According to PET-OMAD-S (machine-learned potential), monoclinic CdHgZn8S2Te8 (No. 8) has a volume of the conventional unit cell of 1094 Å³ and a number of atoms in the cell of 40.
At the r2SCAN level, Hf3NbN4 (Pm-3m) shows a unit cell volume (Z = 1) of 90.40 Å³.
According to SevenNet-0 (machine-learned potential), orthorhombic Sn2GeSiO8 (No. 47) has a volume of the conventional unit cell (12 atoms) of 129.5 Å³.
At the AM05 level, rhombohedral Lu2SnSe (No. 166) shows a volume of the conventional unit cell (hexagonal axes, Z = 3) of 293.8 Å³.
At the r2SCAN+rVV10 level, monoclinic CdSbSe2I (No. 12) shows a unit cell volume of 574.8 Å³ and a number of formula units Z of 4.
At the PBEsol level, monoclinic Hf6CN5 (No. 12) shows a unit-cell volume of 275.4 Å³ and a number of formula units Z of 2.
At the HSE06+D3 level, Ca3Ti2O7 (Cmc21) shows a unit cell volume (48 atoms) of 552.5 Å³.
According to PBE, cubic cesium lead bromide (No. 221) has a cell volume (5 atoms) of 216.6 Å³.
At the r2SCAN level, hexagonal GdHg2 (No. 191) shows a unit cell volume (Z = 1) of 72.39 Å³.
At the vdW-DF level, cubic Re3Ge (No. 223) shows a volume of the conventional unit cell of 124.9 Å³ and a number of atoms in the cell of 8.
According to PBEsol, orthorhombic WMo (No. 65) has a cell volume V of 62.36 Å³ and a number of formula units Z of 2.
At the r2SCAN level, orthorhombic Y4Sb3Bi (No. 65) shows a conventional cell volume of 485.6 Å³ and a number of atoms in the cell of 16.
At the PBEsol level, InBiSe2 (R-3m) shows a cell volume (hexagonal axes) of 328.5 Å³ and a number of formula units Z of 3.
At the PBE level, Ge7C (P-43m) shows a unit cell volume of 164.4 Å³ and a number of formula units Z of 1.
At the r2SCAN level, monoclinic Ce3Pu2TaN6 (No. 12) shows a volume of the unit cell (24 atoms) of 348.2 Å³.
At the r2SCAN+rVV10 level, triclinic PdS2Br6 (No. 2) shows a cell volume V of 254.5 Å³ and a number of formula units Z of 1.
According to r2SCAN+rVV10, C22H24N6O12Zn2 (P-1) has a cell volume of 602.6 Å³ and a number of atoms in the cell of 66.
According to r2SCAN, rhombohedral Zr3Rh4 (No. 148) has a unit cell volume (hexagonal axes) of 714.8 Å³ and a number of formula units Z of 6.
At the SevenNet-l3i5 (machine-learned potential) level, orthorhombic lanthanum tantalate (No. 31) shows a conventional cell volume of 295.7 Å³, a number of atoms in the cell of 12 and a volume per atom of 24.65 Å³.
At the HSE06 level, Sc3CoAl3Si2 (P-62m) shows a cell volume V of 147.2 Å³, a number of formula units Z of 1 and a volume per atom of 16.35 Å³.
According to PBE, hexagonal BaLu9 (No. 187) has a volume of the unit cell (Z = 1) of 309.1 Å³.
At the HSE06 level, thortveitite-type calcium pyroarsenate shows a cell volume V (Z = 2) of 318.8 Å³ and a volume per atom of 14.49 Å³.
According to PBEsol, monoclinic Ge7Se6Te (No. 12) has a unit-cell volume of 619.0 Å³, a number of atoms in the cell of 28 and a volume per atom of 22.11 Å³.
According to r2SCAN, TiAl3-type TaGa3 has a unit cell volume of 124.4 Å³, a number of atoms in the cell of 8 and a volume per atom of 15.55 Å³.
According to PET-MAD-S 1.6 (machine-learned potential), tetragonal Cu2AlGaS4 (No. 82) has a unit cell volume (16 atoms) of 296.0 Å³.
According to AM05, Zr6N6TeS2 (P-31m) has a unit cell volume (Z = 1) of 226.3 Å³.
At the HSE06 level, orthorhombic stannous sulfate (No. 62) shows a conventional cell volume of 392.6 Å³ and a number of atoms in the cell of 24.
At the r2SCAN level, trigonal CdHgZnTe3 (No. 156) shows a volume of the unit cell of 396.8 Å³ and a number of atoms in the cell of 12.
At the r2SCAN level, trigonal B2NP (No. 156) shows a volume of the unit cell of 35.14 Å³ and a number of atoms in the cell of 4.
At the r2SCAN level, orthorhombic V4GaC2 (No. 63) shows a unit-cell volume (28 atoms) of 313.3 Å³.
According to r2SCAN, trigonal YNi2P2 (No. 164) has a volume of the conventional unit cell of 78.13 Å³ and a number of formula units Z of 1.
At the r2SCAN level, orthorhombic Cd3STe2 (No. 44) shows a conventional cell volume of 380.8 Å³ and a number of atoms in the cell of 12.